Crystal	Symmetry	Theory	Result
Mn₃TeO₈	P1	r2SCAN+U shifted to the HSE06 gap	calculated onset above band gap 0.15 eV; onset of direct absorption at 10 per μm 2.55 eV; direct absorption at 589 nm 0.00 per μm; efficiency of an ideal solar cell 0.5 μm thick by direct absorption 14.0 %
AlLiB₁₄	Imma	r2SCAN shifted to the HSE06 gap	calculated onset above band gap 1.06 eV; onset of direct absorption at 10 per μm 3.80 eV; direct absorption at 589 nm 0.00 per μm; efficiency of an ideal solar cell 0.5 μm thick by direct absorption 3.7 %
CrNa₂Cl₆	P2₁/c	r2SCAN+U shifted to the HSE06 gap	calculated onset above band gap 0.00 eV; onset of direct absorption at 10 per μm 1.33 eV; direct absorption at 589 nm 8.7 per μm; efficiency of an ideal solar cell 0.5 μm thick by direct absorption 30.7 %
CrPbCs₂Cl₆	I4/m	r2SCAN+U+rVV10 shifted to the HSE06 gap	calculated onset above band gap 0.13 eV; onset of direct absorption at 10 per μm 4.57 eV; direct absorption at 589 nm 0.00 per μm; efficiency of an ideal solar cell 0.5 μm thick by direct absorption 3.4 %
Pd₂AgF₆	P4₂/mnm	r2SCAN shifted to the HSE06 gap	calculated onset above band gap 0.26 eV; onset of direct absorption at 10 per μm 1.31 eV; direct absorption at 589 nm 18 per μm; efficiency of an ideal solar cell 0.5 μm thick by direct absorption 24.3 %
Tl2BeSnS4	I-4	r2SCAN+rVV10 shifted to the HSE06 gap	calculated onset above band gap 0.59 eV; onset of direct absorption at 10 per μm 3.17 eV; direct absorption at 589 nm 0.00 per μm; efficiency of an ideal solar cell 0.5 μm thick by direct absorption 3.1 %
TiKCl₃	P1	r2SCAN+U+rVV10 shifted to the HSE06 gap	calculated onset above band gap 0.21 eV; direct absorption at 589 nm 0.00 per μm; efficiency of an ideal solar cell 0.5 μm thick by direct absorption 3.3 %
CuBi₃SrS₆	Pmc2₁	r2SCAN shifted to the HSE06 gap	calculated onset above band gap 0.05 eV; onset of direct absorption at 10 per μm 2.43 eV; direct absorption at 589 nm 3.8 per μm; efficiency of an ideal solar cell 0.5 μm thick by direct absorption 27.8 %
C₁₈H₉N₅	P1̄	r2SCAN+rVV10 shifted to the HSE06 gap	calculated onset above band gap 0.08 eV; onset of direct absorption at 10 per μm 2.30 eV; direct absorption at 589 nm 0.00 per μm
SnZrCrO₆	P4₂nm	r2SCAN+U shifted to the HSE06 gap	calculated onset above band gap 0.13 eV; onset of direct absorption at 10 per μm 2.39 eV; direct absorption at 589 nm 0.00 per μm; efficiency of an ideal solar cell 0.5 μm thick by direct absorption 14.6 %
YPaN2Te	I4mm	r2SCAN shifted to the HSE06 gap + SOC	calculated onset above band gap 0.35 eV; onset of direct absorption at 10 per μm 2.30 eV; direct absorption at 589 nm 6.1 per μm; efficiency of an ideal solar cell 0.5 μm thick by direct absorption 18.5 %
C₂₈H₂₀Br₂HgN₈O₂	P1̄	r2SCAN+rVV10 shifted to the HSE06 gap	calculated onset above band gap 0.00 eV; onset of direct absorption at 10 per μm 3.53 eV; direct absorption at 589 nm 0.00 per μm; efficiency of an ideal solar cell 0.5 μm thick by direct absorption 12.2 %
IrHg₂Rb₂O₆	P1̄	r2SCAN shifted to the HSE06 gap	calculated onset above band gap 0.05 eV; onset of direct absorption at 10 per μm 2.10 eV; efficiency of an ideal solar cell 0.5 μm thick by direct absorption 20.5 %
Li₄Mn₃SbP₄O₁₆	P1	r2SCAN+U shifted to the HSE06 gap	calculated onset above band gap 1.16 eV; onset of direct absorption at 10 per μm 3.73 eV; direct absorption at 589 nm 0.00 per μm; efficiency of an ideal solar cell 0.5 μm thick by direct absorption 0.9 %
HgAg₂GeTe₂S₂	C2	r2SCAN+rVV10 shifted to the HSE06 gap	calculated onset above band gap 0.03 eV; onset of direct absorption at 10 per μm 1.79 eV; direct absorption at 589 nm 13 per μm; efficiency of an ideal solar cell 0.5 μm thick by direct absorption 26.9 %
C₁₃H₁₀F₃N₃O₂	P1̄	r2SCAN+rVV10 shifted to the HSE06 gap	calculated onset above band gap 0.04 eV; onset of direct absorption at 10 per μm 3.30 eV; direct absorption at 589 nm 0.00 per μm; efficiency of an ideal solar cell 0.5 μm thick by direct absorption 2.3 %
Ga₄CdAs₄S	R3m	r2SCAN shifted to the HSE06 gap	calculated onset above band gap 0.11 eV; onset of direct absorption at 10 per μm 2.59 eV; direct absorption at 589 nm 5.2 per μm; efficiency of an ideal solar cell 0.5 μm thick by direct absorption 29.2 %
InHg₂AgS₄	I4̄2m	r2SCAN+rVV10 shifted to the HSE06 gap	calculated onset above band gap 0.05 eV; onset of direct absorption at 10 per μm 2.26 eV; direct absorption at 589 nm 9.1 per μm; efficiency of an ideal solar cell 0.5 μm thick by direct absorption 27.8 %
AgAsTeO6	P-31c	r2SCAN shifted to the HSE06 gap	calculated onset above band gap 0.66 eV; onset of direct absorption at 10 per μm 4.18 eV; direct absorption at 589 nm 0.00 per μm; efficiency of an ideal solar cell 0.5 μm thick by direct absorption 5.6 %
PuCuLiSe₃	Cmcm	r2SCAN shifted to the HSE06 gap	calculated onset above band gap 0.28 eV; onset of direct absorption at 10 per μm 1.04 eV; efficiency of an ideal solar cell 0.5 μm thick by direct absorption 18.1 %
MoNa₆As₄	P6₃mc	r2SCAN+rVV10 shifted to the HSE06 gap	calculated onset above band gap 0.04 eV; onset of direct absorption at 10 per μm 1.55 eV; direct absorption at 589 nm 23 per μm; efficiency of an ideal solar cell 0.5 μm thick by direct absorption 32.3 %
manganostibite (Mn₇SbO₁₂As)	-	r2SCAN+U shifted to the HSE06 gap	calculated onset above band gap 1.03 eV; onset of direct absorption at 10 per μm 4.69 eV; direct absorption at 589 nm 0.00 per μm; efficiency of an ideal solar cell 0.5 μm thick by direct absorption 5.2 %
InSeF	C2/m	r2SCAN+rVV10 shifted to the HSE06 gap	calculated onset above band gap 0.50 eV; onset of direct absorption at 10 per μm 3.52 eV; direct absorption at 589 nm 0.00 per μm; efficiency of an ideal solar cell 0.5 μm thick by direct absorption 11.5 %
VNb₃Mn₂O₁₂	Pc	r2SCAN+U shifted to the HSE06 gap	calculated onset above band gap 0.04 eV; onset of direct absorption at 10 per μm 2.88 eV; direct absorption at 589 nm 0.00 per μm; efficiency of an ideal solar cell 0.5 μm thick by direct absorption 14.1 %